{"compound": "BiNbReO6", "space_group": "R3", "method": "r2SCANh", "volume of the unit cell (hexagonal axes, Z = 3) [Å³]": 373.4, "volume per atom [Å³]": 13.83}
{"compound": "cubic Al1 N4 Sc3", "space_group": "No. 221", "method": "SevenNet-0 (machine-learned potential)", "unit-cell volume [Å³]": 86.45, "number of formula units Z": 1}
{"compound": "orthorhombic La1 N2 O1 Ta1", "space_group": "No. 69", "method": "r2SCAN", "unit cell volume [Å³]": 526.0, "number of formula units Z": 8, "volume per atom [Å³]": 13.15}
{"compound": "monoclinic C3 Hf6 N2 O1", "space_group": "No. 12", "method": "SevenNet-0 (machine-learned potential)", "unit cell volume [Å³]": 292.1, "number of atoms in the cell": 24}
{"compound": "cubic Cl6 Cs2 Mn1 Sr1", "space_group": "No. 225", "method": "r2SCAN+U+rVV10", "volume of the conventional unit cell [Å³]": 1217, "number of atoms in the cell": 40}
{"compound": "tetragonal As1 O5 Ta1", "space_group": "No. 85", "method": "HSE06", "cell volume V [Å³]": 176.5, "number of formula units Z": 2}
{"compound": "Y2NbO5", "space_group": "Pnma", "method": "r2SCAN", "volume of the unit cell [Å³]": 446.7, "number of atoms in the cell": 32}
{"compound": "orthorhombic K1 S3 Tl1", "space_group": "No. 36", "method": "r2SCAN+rVV10", "cell volume (20 atoms) [Å³]": 519.8}